SbF$_{5}$ (C2/c, No. 15), p-type transport; HSE06 + spin-orbit coupling (remark: The holes are so heavy that they may hop rather than move in bands, which the calculation assumes); highest power factor over relaxation time (300 K) 8.8 ×10¹⁰ W/(m K² s); highest power factor over relaxation time (600 K) 8.5 ×10¹⁰ W/(m K² s); highest power factor over relaxation time (900 K) 7.4 ×10¹⁰ W/(m K² s)
CuY$_{3}$GeS$_{7}$ (P6$_{3}$, No. 173); r²SCAN; vibrational free energy (50 K) 39 meV/atom; vibrational free energy (100 K) 36 meV/atom; vibrational free energy (200 K) 20 meV/atom; vibrational free energy (298 K) -6 meV/atom; vibrational free energy (600 K) -126 meV/atom; vibrational free energy (1000 K) -344 meV/atom
C$_{8}$HCsN$_{4}$O$_{2}$ (P-1, No. 2); r2SCAN+rVV10; mean Bader charge (Cs) 0.93 e; mean Bader charge (C) 0.77 e; mean Bader charge (O) -1.22 e; mean Bader charge (N) -1.30 e; mean Bader charge (H) 0.54 e
Hg$_{3}$MgSe$_{4}$ (P-43m, No. 215); r2SCAN+rVV10; mean on site force constant (Mg) 93 N/m; mean on site force constant (Hg) 67 N/m; mean on site force constant (Se) 110 N/m
TaInO$_{4}$ (C2/m, No. 12); r²SCAN; elastic constant (C11) 242 GPa; elastic constant (C12) 141 GPa; elastic constant (C13) 124 GPa; elastic constant (C22) 318 GPa; elastic constant (C23) 96.7 GPa; elastic constant (C33) 306 GPa
AlZnCuNb (Pmmm, No. 47); r²SCAN; volume 15 Å³ per atom
PdCoAg$_{2}$F$_{6}$ (P-1, No. 2); r2SCAN+U; bulk over shear modulus 3.51; longitudinal sound speed 3.50 km/s; transverse sound speed 1.59 km/s; mean sound speed 1.79 km/s; Debye temperature 226 K; minimum lattice thermal conductivity 0.66 W/(m K)
ZrVO2Cl2 (Pmm2); HSE06; theoretical band gap 2.1 eV
InGeSe (R-3m, No. 166); HSE06; theoretical band gap 0.8 eV
CuPu3S6 (Cmc21); r²SCAN; plasma frequency 0.34 eV; rms Fermi velocity 0.38 ×10⁵ m/s; resistivity times mean free path 177 ×10⁻¹⁶ Ω m²; lowest plasma frequency 0.22 eV; highest plasma frequency 0.43 eV; resistivity times mean free path along best axis 125 ×10⁻¹⁶ Ω m²
Mg$_{3}$SeO$_{6}$ (R-3, No. 148); r²SCAN; vibrational free energy (50 K) 79 meV/atom; vibrational free energy (100 K) 79 meV/atom; vibrational free energy (200 K) 74 meV/atom; vibrational free energy (298 K) 62 meV/atom; vibrational free energy (600 K) -5 meV/atom; vibrational free energy (1000 K) -149 meV/atom
GaN, Co incorporated on the Ga sublattice; r2SCAN with HSE06 band edges; emission width at 300 K (hole capture at charge -1) 0.41 eV
F-43m CdSe(110) on Pnnm PtO2(010); r2SCAN+rVV10; work of separation 1.23 J/m²; shortest distance across 2.14 Å; interface dipole -1.99 eV
Mo$_{2}$ScO$_{7}$F (P2/c, No. 13), at 600 K; r²SCAN; lattice thermal conductivity within one 100 nm grain (a) 3.1 W/(m K); lattice thermal conductivity within one 100 nm grain (b) 2.0 W/(m K); lattice thermal conductivity within one 100 nm grain (c) 2.9 W/(m K)
MnBa$_{2}$As$_{2}$ (Ibam, No. 72); r2SCAN+rVV10; rms displacement at 298 K (As, a) 0.115 Å; rms displacement at 298 K (As, b) 0.106 Å; rms displacement at 298 K (As, c) 0.099 Å
Al$_{2}$Zr$_{4}$CN (P-3m1, No. 164); r²SCAN; plasma frequency 3.53 eV; rms Fermi velocity 4.31 ×10⁵ m/s; resistivity times mean free path 18.7 ×10⁻¹⁶ Ω m²; lowest plasma frequency 3.05 eV; highest plasma frequency 3.74 eV; resistivity times mean free path along best axis 17.7 ×10⁻¹⁶ Ω m²